AgIn (P2$_{1}$/m), (100) face, 6.5 Å film
functional: DFT (LDA)
remark: doubtful: it includes the strain energy of another functional's geometry
surface energy γ: 0.83 J/m²